r2SCAN+rVV10 run on NH₃BH₃ (ammonia borane) (No. 36) finished: formation energy relative to the convex hull = 47 meV/atom, E_coh = 3.45 eV per atom, crystallographic density Dx = 0.86 g cm⁻³; vs experiment: NH3BH3 (I4mm): density 0.74 g/cm³
r²SCAN run on Mn₄Ge (manganese germanide) (No. 87) finished: K0 = 85 GPa